DFT results

FeCrF$_6$ (space group R-3)
functional: r²SCAN+U
vibrational Helmholtz free energy at 50 K: 59 meV atom⁻¹
vibrational Helmholtz free energy at 100 K: 57 meV atom⁻¹
vibrational Helmholtz free energy at 200 K: 48 meV atom⁻¹
vibrational Helmholtz free energy at 298 K: 30 meV atom⁻¹
vibrational Helmholtz free energy at 600 K: -61 meV atom⁻¹
vibrational Helmholtz free energy at 1000 K: -239 meV atom⁻¹

Rb$_4$VF$_6$ (space group R-3c)
functional: r²SCAN+U
n-type DOS effective mass: 0.55 m_0
effective density of states at the conduction band edge at 300 K: 1e+19 cm⁻³
energy of the next same-spin conduction band above the lowest conduction band: 1.31 eV
hole density-of-states effective mass: 41 m_0
valence band effective density of states N$_v$ at 300 K: 6.7e+21 cm⁻³
splitting between the top valence band and the next same-spin band: 0.00 eV

NiRu$_2$Ga$_3$ (space group P4/mmm)
functional: r2SCAN
D(E$_F$): 0.47 per eV per atom

C$_{13}$H$_{11}$N$_7$O$_3$ (space group P2/c)
functional: r²SCAN+rVV10
calculated lowest direct bandgap: 1.98 eV

Co$_3$CrO$_8$ (space group C2/m)
functional: r²SCAN+U+rVV10
m$_e$*: 3.60 m_0

Mo$_2$B$_3$ (space group Cmcm)
functional: SOGGA
ΔH$_f$: -0.5 eV/atom

LaPdF$_6$ (space group Fm-3m)
functional: r2SCAN
Pd–F nearest-neighbor distance: 2.02 Å
La–F nearest-neighbor distance: 2.32 Å

La2MgN (space group R3m)
functional: r²SCAN+rVV10
5d-projected electron count per La site in the occupied bands: 2.0
occupied La 5d band centre relative to E$_F$: -1.92 eV
4f-projected electron count per La site in the occupied bands: 0.2
occupied La 4f band centre relative to E$_F$: -1.93 eV
2p-projected electron count per N site in the occupied bands: 3.8
occupied N 2p band centre relative to E$_F$: -3.30 eV

In$_2$SbAs (space group P-6m2), at p = 3 GPa
functional: r2SCAN
N(E) within ~0.4 eV of E$_F$: 0.393 states/eV per atom

NiSi$_2$ contact to H-terminated diamond(100)
functional: r2SCAN
interfacial energy γ: 1.13 J m-2

Sr$_6$AlFeO$_2$ (space group Fm-3m), ε_[111] = -1%, uniaxial
functional: LDA
N(E) within ~0.2 eV of E$_F$: 1.237 states/eV per atom
degree of spin polarisation around E$_F$: -53.69 %
maximum spin magnetic moment on a single atom: 2.776 Bohr magnetons

nickel cyanamide (space group P6$_3$/mmc)
functional: r2SCAN
constant-volume specific heat capacity at 298 K: 0.664 J/(g K)

FeB-type YNi (space group Pnma), neutral Y vacancy, Y-rich
functional: r2SCAN
remark: ends as Ni on Y's site beside a vacancy of Ni
formation energy E$_f$: 3.0 eV

Y$_2$MnIr$_4$Ga$_3$ (space group P-4m2)
functional: r2SCAN
shear modulus G: 33.3 GPa
elastic modulus: 92.9 GPa
Poisson's ratio (μ): 0.40
crystallographic density D$_x$: 11.2 g/cm^3
K: 149 GPa
universal anisotropy: 0.77

perovskite samarium manganite
functional: r²SCAN+U
rms displacement of O along the a axis at 298 K: 0.080 Å
u$_{rms}$(O) along b at 298 K: 0.074 Å
rms vibrational amplitude of oxygen in the c direction at 298 K: 0.075 Å

2H-aluminium nitride, calcium–beryllium defect pair (Ca$_{Al}$–Be$_{Al}$)
functional: PBE0
(0/-1) charge transition level above the VBM: 1.47 eV
(-1/-2) charge transition level above the VBM: 2.47 eV